formula  symmetry  functional  result
L1₀-ordered AgAu  -  MACE-MPA-0 (machine-learned potential)  conventional cell volume 35.94 Å³; number of formula units Z 1
CdTl2Te4  I-4  PET-OMAD-S (machine-learned potential)  unit cell volume 490.2 Å³; number of atoms in the cell 14
KRb₃Tl₂I₆  C2  LDA  cell volume 1015 Å³; number of atoms in the cell 24
Li₂UCl₆  P-31m  r2SCAN+U  unit-cell volume (9 atoms) 213.3 Å³
Sn₅C₃Ge₂  R3m  PBE  unit cell volume (hexagonal axes) 617.0 Å³; number of formula units Z 3
HfTi3O5  P3  r2SCAN+U  volume of the conventional unit cell (27 atoms) 310.5 Å³
CsLi2Pt6In9  P4/nmm  r2SCAN  cell volume 814.3 Å³; number of atoms in the cell 36; volume per atom 22.62 Å³
YAgZn17  R3m  r2SCAN  unit cell volume (hexagonal axes) 878.4 Å³; number of formula units Z 3; volume per atom 15.41 Å³
CdGePAs  Pc  PET-OMAD-S (machine-learned potential)  unit cell volume 375.7 Å³; number of atoms in the cell 16
Ag₃InAl₂Se₆  I-4  r2SCAN+D3(BJ)  unit-cell volume (48 atoms) 1214 Å³
SnSSe  P2₁/m  PBE+D3(BJ)  cell volume V (6 atoms) 143.9 Å³
ScTaC₂  R-3m  r2SCAN  cell volume V (hexagonal axes) 140.4 Å³; number of atoms in the cell 12
Ti₂RhZn  Fm-3m  PET-OMAD-S (machine-learned potential)  unit-cell volume 236.6 Å³; number of atoms in the cell 16
Si₃C  P-4m2  PBEsol  volume of the conventional unit cell (Z = 1) 58.26 Å³
BaAgGe₃  Fmm2  PBEsol  unit cell volume (20 atoms) 444.8 Å³
Ta3NbO10  Cm  LDA  conventional cell volume 376.6 Å³; number of formula units Z 2